First-principles data

* HfScNO2 in I212121, orthorhombic: MACE-MPA-0 (machine-learned potential) unit cell volume 248.0 Å³, number of formula units Z 4
* V3CrO8 in P-1, triclinic: r²SCAN+U volume of the unit cell 273.8 Å³, number of formula units Z 2, volume per atom 11.41 Å³
* chalcopyrite silver indium disulfide: r²SCAN+rVV10 unit cell volume (16 atoms) 387.8 Å³
* RbAsIF3 in P-1: r²SCAN cell volume (12 atoms) 296.8 Å³